| Crystal | Symmetry | Method | Remark | Bulk over shear modulus | Longitudinal sound speed [km/s] | Transverse sound speed [km/s] | Mean sound speed [km/s] | Debye temperature [K] | Minimum lattice thermal conductivity [W/(m K)] |
|---|---|---|---|---|---|---|---|---|---|
| GaPt7Ge2 | I4/mmm | DFT (r2SCAN) | metallic, and in good metals electrons carry most of the heat | 3.88 | 4.17 | 1.82 | 2.06 | 244 | 0.69 |
| C16H14Cl2N2O2 | P-1 | r²SCAN+rVV10 | - | 2.38 | 3.75 | 1.94 | 2.18 | 305 | 0.94 |
| V2LuK2RbO8 | P-3m1 | DFT (r2SCAN) | - | 1.62 | 4.85 | 2.82 | 3.13 | 368 | 0.91 |
| Rh2CdO4 | Fd-3m | DFT (r2SCAN) | - | 4.30 | 5.76 | 2.43 | 2.74 | 355 | 1.1 |
| Ir2RhW | Ama2 | DFT (r2SCAN) | metallic, and in good metals electrons carry most of the heat | 1.90 | 5.60 | 3.12 | 3.47 | 426 | 1.1 |
| Be2MgS3 | Cc | DFT (r2SCAN) | - | 1.90 | 7.82 | 4.35 | 4.84 | 562 | 1.4 |
| BaIn2Ga2 | I4/mmm | DFT (r2SCAN) | metallic, and in good metals electrons carry most of the heat | 2.38 | 3.31 | 1.72 | 1.92 | 192 | 0.42 |
| AgGe2Te3 | Immm | r²SCAN+rVV10 | metallic, and in good metals electrons carry most of the heat | 2.24 | 3.72 | 1.97 | 2.20 | 224 | 0.50 |